Computed values

Crystal & Space group & Functional & Result \\
\hline
Y3Ni3Ga & Cmcm & DFT (r2SCAN) & maximum ρλ over the transport axes 23.6 ×10⁻¹⁶ Ω m² \\
FeTa2S4 & P-3m1 & r²SCAN+rVV10 & mean Bader charge on iron atoms 0.96 e; mean Bader charge on tantalum atoms 1.65 e; mean Bader charge on sulfur atoms -1.07 e \\